First-principles data

* Br$_{3}$Ca$_{2}$Cl$_{4}$Cs$_{4}$I (space group Amm2, no. 38): PBEsol volume of the unit cell 1043 Å³, number of formula units Z 2
* HfRu$_{2}$W (space group Pmmm, no. 47): PBEsol volume of the unit cell 62.21 Å³, number of atoms in the cell 4
* Ag$_{3}$KSe$_{4}$Zr (space group P-43m, no. 215): PET-OMat-S (machine-learned potential) cell volume V 278.7 Å³, number of formula units Z 1
* NbWCo10Pt2Al2 (space group Imm2): r2SCAN cell volume 393.3 Å³, number of atoms in the cell 32, volume per atom 12.29 Å³